Simulation summary

r2SCAN gives orthorhombic FeTe2 a net moment of 0.00 μB/formula unit.

r2SCAN+rVV10 gives monoclinic NiIrSe4 (P2/m) a net moment of 0.00 μB/formula unit.

r2SCAN predicts that orthorhombic BaAg2TiSe4 (Pma2) has a net moment of 0.00 μB/formula unit.

r2SCAN+D4 gives HgSH (P21/c) a net moment of 0.00 μB/formula unit.

PBEsol gives rhombohedral RuAuF6 (R-3) a net moment of 3.00 μB/formula unit.

r2SCAN gives orthorhombic CaZrF6 (Cmme) a net moment of 0.00 μB/formula unit.

r2SCAN predicts that SrTcO3 (Pnma) has a net moment of 0.00 μB/formula unit.

PBEsol+SOC gives hexagonal Fe2AsTe (P6_3/mmc) (remark: another spin order may be lower) a net moment of 2.03 μB/formula unit.

r2SCAN predicts that tetragonal VTlH (I4/mmm) has a net moment of 0.00 μB/formula unit.

r2SCAN predicts that orthorhombic MgAg5Zn4 (C222_1) has a net moment of 0.00 μB/formula unit.

r2SCAN predicts that hexagonal TiCoAl (P-62m) has a net moment of 0.15 μB/formula unit.

r2SCAN predicts that MgPH (C2) has a net moment of 0.00 μB/formula unit.